| Formula | Symmetry | System | Theory | Remark | Result |
|---|---|---|---|---|---|
| orthorhombic Sc-Mg-Rh compound Sc3Mg2Rh | Cmmm, No. 65 | - | r2SCAN | - | n(Sc 3d) per atom summed over filled states 2.0; occupied Sc 3d band center relative to the Fermi level -1.61 eV; n(Rh 4d) per atom summed over filled states 8.4; occupied Rh 4d band center relative to the Fermi level -2.88 eV |
| Cs2PdBr2F2 | Pmm2 | - | r2SCAN+rVV10 | - | electron effective mass 1.50 m₀ |
| monoclinic copper nickel oxide (Cu2NiO4) | C2/m, No. 12 | - | r2SCAN+U shifted to the HSE06 gap | - | calculated excess of the optical onset over the energy gap 0.37 eV; direct absorption edge (α = 10 μm⁻¹) 2.09 eV; α at 589 nm (direct transitions only) 11 per μm; ideal solar cell efficiency η (thickness L = 0.5 μm, direct absorption) 18.6 % |
| YPt2(111) (Fd-3m)/SrZn2P2(0001) (P-3m1) interface | - | - | r2SCAN+rVV10 | - | shortest interfacial contact distance 2.48 Å; dipole potential step across the interface -1.76 eV |
| orthorhombic erbium palladium phosphide (ErPdP) | Pnma, No. 62 | electron transport | r2SCAN+SOC | The undoped crystal's own electrons and holes change the coefficient by 10 μV/K or more up to 10²⁰ per cm³ at 300 K, up to 10²⁰ at 600 K and up to 10²⁰ at 900 K, and the second set's often at heavier doping and lower temperature too. Those values hang on the overlap, and on giving electrons and holes the same relaxation time. r2SCAN can close a real gap. In the DFT code and without spin-orbit coupling, HSE06 gives these bands no gap | maximum power factor divided by relaxation time at 300 K 17 ×10¹⁰ W/(m K² s); maximum power factor divided by relaxation time at 600 K 39 ×10¹⁰ W/(m K² s); maximum power factor divided by relaxation time at 900 K 57 ×10¹⁰ W/(m K² s) |
| ScBeB4 | Pbam | - | r2SCAN | - | N_3d(E_F) of Sc in states/(eV·Sc atom) 0.24; N_2p(E_F) of B in states/(eV·B atom) 0.072 |
| orthorhombic Mg-Ni-Al compound MgNiAl | Pnma, No. 62 | - | r2SCAN | - | plasma frequency 5.61 eV; v_F,rms 6.58 ×10⁵ m/s; λ × ρ_0 11.0 ×10⁻¹⁶ Ω m²; lowest free-carrier plasma energy 5.07 eV; maximum Drude plasma frequency 6.05 eV; best-axis ρλ 9.39 ×10⁻¹⁶ Ω m² |
| In2O3 | Ia-3 | Br migration by the interstitial mechanism, bixbyite, charge +1 | HSE06 | - | barrier to long-range migration in three dimensions 1.20 eV |
| monoclinic indium fluoride (In2F3) | C2/m, No. 12 | - | HSE06+SOC | - | intrinsic Seebeck coefficient at 900 K with DOS scattering -604 μV/K |
| tetragonal yttrium platinum germanide (YPt3Ge) | P4mm, No. 99 | - | optB88-vdW | - | atomic volume 19.1 Å³ per atom |
| Sc2CuZn | P4/mmm | - | r2SCAN | - | absorptive part of the interband relative permittivity at 3 eV 9.7; absorptive part of the interband relative permittivity at 5 eV 8.4 |
| BaIn2O4 | P21/m | In vacancy, site 2e at 0.84 0.25 0.89, in the growth that favours it most | r2SCAN with HSE06 band edges | - | defect formation enthalpy with the Fermi energy at midgap 3.73 eV |
| PtTeSe4 | - | 2D sheet | r2SCAN | - | a-axis lattice constant 3.806 Å; b lattice parameter 6.585 Å; distance between the outermost atomic planes 3.154 Å |
| rhombohedral strontium cobalt silicide (SrCoSi2) | R-3m, No. 166 | - | r2SCAN | metallic, and in good metals electrons carry most of the heat | B/G 1.66; v_l 5.99 km/s; shear sound velocity 3.46 km/s; Debye sound velocity v_D 3.84 km/s; Debye temperature θ_D 431 K; minimum lattice thermal conductivity κ_min 1.0 W/mK |
| Cs2AgPbF6 | Fm-3m | - | r2SCAN | - | N_4d(E_F) of Ag in states/(eV·Ag atom) 0.46; N_6s(E_F) of Pb in states/(eV·Pb atom) 0.34; N_6p(E_F) of Pb in states/(eV·Pb atom) 0.013; N_2p(E_F) of F in states/(eV·F atom) 0.12 |
| monoclinic lanthanum yttrium iron oxide (La3YFe4O12) | Pm, No. 6 | - | r2SCAN+U and HSE06 | - | piezoelectric stress coefficient e_33 maximized over crystal orientation 0.43 C/m²; maximum d_33 over all directions 2.3 pC/N; largest piezoelectric shear constant d 4.2 pC/N; absolute hydrostatic piezoelectric constant d_h 0.5 pC/N; maximum g_33 over all directions 8.7 mV m/N; largest squared electromechanical coupling coefficient for thickness vibration 0.2 % |
| tetragonal calcium manganese oxide (Ca3Mn2O6) | I4/mmm, No. 139 | - | r2SCAN+U | - | B/G 1.67; v_l 7.82 km/s; shear sound velocity 4.51 km/s; Debye sound velocity v_D 5.01 km/s; Debye temperature θ_D 649 K; minimum lattice thermal conductivity κ_min 1.8 W/mK |
| Cu(111) (Fm-3m)/LaSeF(0001) (P63/mmc) interface | - | - | r2SCAN+rVV10 | - | shortest interfacial contact distance 2.39 Å; dipole potential step across the interface 0.396 eV |
| K2Ni(C4O2S2)2·2H2O | P21/c | - | r2SCAN+rVV10 shifted to the HSE06 gap | - | calculated excess of the optical onset over the energy gap 0.13 eV; direct absorption edge (α = 10 μm⁻¹) 3.47 eV; α at 589 nm (direct transitions only) 0.00 per μm; ideal solar cell efficiency η (thickness L = 0.5 μm, direct absorption) 3.7 % |
| hexagonal strontium calcium phosphide (SrCaP2) | P-62m, No. 189 | T = 600 K | r2SCAN+rVV10 | - | phononic part of the thermal conductivity 2.8 W/mK; phonon thermal conductivity of the isotopically pure crystal 2.8 W/mK; lattice thermal conductivity at a grain size of 100 nm 2.1 W/mK; phonon thermal diffusivity 1.8 mm²/s; C_V per unit volume 1.56 MJ/(m³ K); anharmonic linewidth/frequency (heat-capacity-weighted, %) 3.5 |
| monoclinic cesium strontium niobium oxide (CsSrNbO4) | P21/m, No. 11 | - | r2SCAN | - | zz component of the Cs electric-field-gradient tensor in its principal axis system -8.24 ×10²¹ V/m²; asymmetry parameter of the electric field gradient at Cs 0.09; Cs quadrupolar coupling constant C_Q (absolute value) 0.683 MHz; Cs NQR frequency ν_NQR (highest line) 0.146 MHz; zz component of the Sr electric-field-gradient tensor in its principal axis system -2.45 ×10²¹ V/m²; asymmetry parameter of the electric field gradient at Sr 0.89 |
| tetragonal tungsten silicide (W3Si4) | I4/mmm, No. 139 | - | r2SCAN | - | bulk modulus B 247 GPa |
| hexagonal Sc10Si3As3 | P-62m, No. 189 | - | r2SCAN | metallic, and in good metals electrons carry most of the heat | B/G 1.33; v_l 6.84 km/s; shear sound velocity 4.19 km/s; Debye sound velocity v_D 4.62 km/s; Debye temperature θ_D 511 K; minimum lattice thermal conductivity κ_min 1.2 W/mK |
| monoclinic silver palladium fluoride (AgPd2F6) | C2/m, No. 12 | - | r2SCAN | - | n(Ag 4d) per atom summed over filled states 9.4; mean energy of the filled silver 4d states measured from the valence band edge -2.90 eV; n(Pd 4d) per atom summed over filled states 8.4; mean energy of the filled palladium 4d states measured from the valence band edge -1.44 eV; n(F 2p) per atom summed over filled states 5.6; mean energy of the filled fluorine 2p states measured from the valence band edge -4.57 eV |
| tetragonal V-Fe-Ni compound V2FeNi | P4/mmm, No. 123 | - | r2SCAN | - | μ_0M_s 0.42 T; electron spin polarisation at ε_F 20 % |
| NbRuP | Pnma | holes | r2SCAN+SOC | The undoped crystal's own electrons and holes change the coefficient by 10 μV/K or more up to 10²¹ per cm³ at 300 K, up to 10²¹ at 600 K and up to 10²¹ at 900 K, and the second set's often at heavier doping and lower temperature too. Those values, of which some even have their sign reversed, hang on the overlap, and on giving electrons and holes the same relaxation time. r2SCAN can close a real gap. HSE06 gives these bands no gap | 900 K Seebeck coefficient when doped to 1e+18 carriers per cubic centimeter -10 μV/K; 900 K Seebeck coefficient when doped to 1e+19 carriers per cubic centimeter -10 μV/K; 900 K Seebeck coefficient when doped to 1e+20 carriers per cubic centimeter -9 μV/K; 900 K Seebeck coefficient when doped to 1e+21 carriers per cubic centimeter -1 μV/K |
| orthorhombic Ru-Rh-Pt compound RuRh2Pt2 | Immm, No. 71 | - | r2SCAN | - | reflectivity at 450 nm 77 %; reflectivity at 550 nm 80 %; reflectivity at 633 nm 81 %; reflectivity at 650 nm 81 % |
| triclinic Co2As2O5 | P-1, No. 2 | - | r2SCAN+U | - | C24 -9.3 GPa; C25 0.3 GPa; C26 -0.1 GPa; C34 -14.5 GPa; C35 -6.0 GPa; C36 -0.4 GPa |
| SrCu4Zn4 | I4/m | - | r2SCAN | - | wavelength of the reflectance dip 400 nm; minimum reflectance of the dip 42 % |
| ScC | Pnma | - | r2SCAN | - | formation enthalpy -0.59 eV per atom |
| cubic Sc2O3 | Ia-3, No. 206 | pair made of an O vacancy and Si replacing Sc (V(O)–Si(Sc)) | PBE0 | - | pair binding energy (isolated defects minus complex) for (Si(Sc)-V(O))[3+] formed from Si(Sc)[+] + V(O)[2+] 0.68 eV; pair binding energy (isolated defects minus complex) for (Si(Sc)-V(O))[2+] formed from Si(Sc)[+] + V(O)[+] 0.41 eV; pair binding energy (isolated defects minus complex) for (Si(Sc)-V(O))[+] formed from Si(Sc)[+] + V(O)[0] 0.51 eV; pair binding energy (isolated defects minus complex) for (Si(Sc)-V(O))[-] formed from Si(Sc)[-] + V(O)[0] 1.15 eV |
| orthorhombic Cs3AsO4 | Pnma, No. 62 | - | r2SCAN | - | max. phonon frequency 816 1/cm; highest zone-centre LO frequency 816 1/cm; centroid of the phonon DOS 254 1/cm; Debye temperature from the mean phonon frequency 487 K; width of the largest phonon bandgap 352 1/cm; zero-point energy (ZPE) 47.2 meV/atom |